Computed values

YNbSe4 (I4_1/a, #88) by SevenNet-l3i5 (machine-learned potential) → conventional cell volume 635.4 Å³, number of atoms in the cell 24
Sc5Ru4In (P4/mmm) by PBEsol → conventional cell volume 170.8 Å³, number of formula units Z 1, volume per atom 17.08 Å³
Cu2Au3Sn (Cmmm, #65) by r²SCAN → conventional cell volume (12 atoms) 197.7 Å³
silver diphosphide (AgP2) (P2_1/c, #14) by r2SCANh → conventional cell volume (Z = 4) 227.0 Å³
Al2Cu (I4/mmm, #139) by PET-MAD-S 1.6 (machine-learned potential) → conventional cell volume 84.86 Å³, number of atoms in the cell 6
NiPdPt (Pmmm, #47) by PBE → conventional cell volume 84.72 Å³, number of atoms in the cell 6
InGa2As3 (P63mc) by LDA → conventional cell volume (Z = 2) 287.9 Å³
ZrMo2S8 (C2/m) by rev-vdW-DF2 → conventional cell volume 490.3 Å³, number of formula units Z 2, volume per atom 22.29 Å³
MnCoCuNi (Pmmm, #47) by TM → conventional cell volume (4 atoms) 44.97 Å³
Rb2NdScSe4 (R3m, #160) by r2SCAN+rVV10 → conventional cell volume (hexagonal axes) 716.6 Å³, number of atoms in the cell 24
SnPb5O8 (P-1, #2) by r2SCAN+rVV10 → conventional cell volume (14 atoms) 247.8 Å³
La3Te2S (P-3m1) by HISS → conventional cell volume (6 atoms) 184.3 Å³
Li5TlO4 (P4_2/nmc, #137) by r²SCAN → conventional cell volume 820.0 Å³, number of atoms in the cell 80
SiGe (R-3m, #166) by Tersoff (force field) → conventional cell volume (hexagonal axes) 255.2 Å³, number of atoms in the cell 12
ReO3-type tungsten trioxide by PBE → conventional cell volume (4 atoms) 56.35 Å³
rock salt lanthanum phosphide by PBEsol → conventional cell volume (Z = 4) 214.0 Å³
La3Fe6Si2Ge (C2/m, #12) by PBEsol (remark: doubtful: it relaxed to a cell whose proportions differ from the given one's by over 8%) → conventional cell volume 430.7 Å³, number of atoms in the cell 24
TiV2Sb (Ama2, #40) by PBEsol → conventional cell volume 244.6 Å³, number of atoms in the cell 16, volume per atom 15.29 Å³
NaLi4CuSb2 (Cc, #9) by r²SCAN → conventional cell volume 608.3 Å³, number of formula units Z 4, volume per atom 19.01 Å³
WTiO4 (Pmn2_1, #31) by PET-OMAD-S (machine-learned potential) → conventional cell volume 128.6 Å³, number of atoms in the cell 12, volume per atom 10.71 Å³
fluorite thorium dioxide by PBEsol → conventional cell volume 171.6 Å³, number of atoms in the cell 12
Sr2Sc2O5 (Ima2, #46) by r2SCAN+rVV10 → conventional cell volume (36 atoms) 531.0 Å³
rhombohedral arsenic telluride by HSE06+D3(BJ) → conventional cell volume (hexagonal axes, 15 atoms) 387.8 Å³
RbBa2P5O15 (Pc, #7) by vdW-DF-cx → conventional cell volume 691.4 Å³, number of formula units Z 2
La2SnSe4 (C2/m, #12) by optB88-vdW → conventional cell volume (14 atoms) 468.8 Å³
B11 TiAg by r2SCAN+D3(BJ)-ATM → conventional cell volume 67.70 Å³, number of atoms in the cell 4
SnGeSi6 (P-42m, #111) by LDA → conventional cell volume 172.2 Å³, number of formula units Z 1, volume per atom 21.52 Å³
H-lanthanum borate by MACE-MPA-0 (machine-learned potential) → conventional cell volume (Z = 2) 132.7 Å³, volume per atom 13.27 Å³
YAl3O6 (C2/m, #12) by SevenNet-l3i5 (machine-learned potential) → conventional cell volume 234.5 Å³, number of formula units Z 2
YFeF6 (P4_2/m, #84) by PBE+U → conventional cell volume (16 atoms) 201.0 Å³
ScFeCoP2 (I-4m2, #119) by r²SCAN → conventional cell volume 124.9 Å³, number of formula units Z 2
MgSn4SeTe4 (I4mm, #107) by LDA → conventional cell volume (Z = 2) 574.8 Å³, volume per atom 28.74 Å³